First-principles data

r2SCAN with independent particles and HSE06's gap, at 589 nm run on tetragonal BaCu2O2 (I4_1/amd, tetragonal) finished: birefringence Δn at 589 nm for a photon energy below the direct gap = 0.048, index of refraction at λ = 589 nm (if hν is below the direct bandgap) = 2.37
r2SCAN+rVV10 with independent particles and HSE06's gap, at 589 nm run on orthorhombic ScInOBr2 (Cmcm, orthorhombic) finished: birefringence Δn at 589 nm for a photon energy below the direct gap = 0.112, index of refraction at λ = 589 nm (if hν is below the direct bandgap) = 2.36
r2SCAN+rVV10 with independent particles and HSE06's gap, at 589 nm run on monoclinic chlorine monofluoride (P2_1/c, monoclinic) finished: birefringence Δn at 589 nm for a photon energy below the direct gap = 0.639, index of refraction at λ = 589 nm (if hν is below the direct bandgap) = 1.90
r2SCAN with independent particles and HSE06's gap, at 589 nm run on orthorhombic NaGa5Ti2O12 (Pbam, orthorhombic) finished: birefringence Δn at 589 nm for a photon energy below the direct gap = 0.091, index of refraction at λ = 589 nm (if hν is below the direct bandgap) = 2.00